{"compound": "rhombohedral Cu6Zn", "space_group": "R-3", "method": "r2SCAN", "ħω_ph at 50% of cumulative ρ(77 K) [meV]": 16}
{"compound": "tetragonal Sc2PdAl8", "space_group": "P4/mmm", "method": "r2SCAN", "ħω_ph at 50% of cumulative ρ(77 K) [meV]": 22}
{"compound": "orthorhombic LaMg7Zn5", "space_group": "Imm2", "method": "r2SCAN", "ħω_ph at 50% of cumulative ρ(77 K) [meV]": 11}
{"compound": "rock-salt YSe", "space_group": "Fm-3m", "method": "r2SCAN", "ħω_ph at 50% of cumulative ρ(77 K) [meV]": 8.2}
{"compound": "hexagonal YNi4B", "space_group": "P6/mmm", "method": "r2SCAN", "ħω_ph at 50% of cumulative ρ(77 K) [meV]": 15}
{"compound": "WRu3", "space_group": "P-6m2", "method": "PBEsol+SOC", "ħω_ph at 50% of cumulative ρ(77 K) [meV]": 18}
{"compound": "MoPt", "space_group": "Pmma", "method": "PBEsol+SOC", "ħω_ph at 50% of cumulative ρ(77 K) [meV]": 18}
{"compound": "hexagonal SmZn5", "space_group": "P6/mmm", "method": "r2SCAN", "ħω_ph at 50% of cumulative ρ(77 K) [meV]": 10}
{"compound": "orthorhombic SrMg2Ag", "space_group": "Cmcm", "method": "r2SCAN", "ħω_ph at 50% of cumulative ρ(77 K) [meV]": 10}
{"compound": "orthorhombic Ti2Pd3", "space_group": "Cmcm", "method": "r2SCAN", "ħω_ph at 50% of cumulative ρ(77 K) [meV]": 9.3}
{"compound": "tetragonal NiIrZn2", "space_group": "P4/mmm", "method": "r2SCAN", "ħω_ph at 50% of cumulative ρ(77 K) [meV]": 11}
{"compound": "tetragonal MoPd2Au", "space_group": "P4/mmm", "method": "PBEsol+SOC", "ħω_ph at 50% of cumulative ρ(77 K) [meV]": 12}